Calculated properties

r²SCAN run on alpha-BW (#141), neutral B vacancy (V_B), B-rich finished: defect formation energy without geometry optimisation = 0.43 eV, ΔM_tot = 0.0 Bohr magnetons
r²SCAN run on AgInMg2S4 (#121), neutral In vacancy (V_In), In-rich finished: defect formation energy without geometry optimisation = 6.08 eV, ΔM_tot = 1 Bohr magnetons
r²SCAN run on Mo2S3 (P21/m), neutral Mo vacancy, site 2e at 0.31 0.25 0.51, Mo-rich finished: defect formation energy without geometry optimisation = 1.89 eV
r²SCAN run on Ir3Si4 (#62), neutral Ir vacancy (V_Ir), 4c site (0.18, 0.25, 0.0), under Ir-rich conditions finished: defect formation energy without geometry optimisation = 3.71 eV, ΔM_tot = 0.0 Bohr magnetons
r²SCAN run on B82-AlZr2, neutral Zr vacancy (V_Zr), lattice site 2a (0 0 0), μ_Zr at the Zr-rich limit finished: defect formation energy without geometry optimisation = 2.49 eV, ΔM_tot = 0.0 Bohr magnetons
r²SCAN run on BCo2Ta (#14), neutral Co vacancy (V_Co), in the cobalt-rich limit, 4e position at fractional coordinates 0.28, 0.56, 0.85 finished: defect formation energy without geometry optimisation = 2.30 eV, ΔM_tot = 1 Bohr magnetons
r²SCAN run on Au2PbY2 (#136), neutral Y vacancy (V_Y), Wyckoff 4f, x = 0.16, y = 0.16, z = 0, yttrium-rich growth conditions finished: defect formation energy without geometry optimisation = 3.03 eV
r2SCAN+rVV10 run on wurtzite MgTe (#186), neutral Mg vacancy (V_Mg), Mg-rich finished: defect formation energy without geometry optimisation = 4.54 eV, ΔM_tot = 2 Bohr magnetons
r²SCAN run on Ru7Ta (#187), neutral Ru vacancy (V_Ru), Wyckoff 3j, x = 0.5, y = 0.5, z = 0, ruthenium-rich growth finished: defect formation energy without geometry optimisation = 2.58 eV, ΔM_tot = 0.0 Bohr magnetons
r²SCAN run on SrGa2S4 (Cccm), neutral Ga vacancy, Ga-rich finished: defect formation energy without geometry optimisation = 5.86 eV, ΔM_tot = 1 Bohr magnetons
r²SCAN run on BaSi (#63), neutral Si vacancy (V_Si), Si-rich finished: defect formation energy without geometry optimisation = 1.89 eV
r²SCAN run on La2AuP2O (C2/m), neutral O vacancy, O-rich finished: defect formation energy without geometry optimisation = 6.57 eV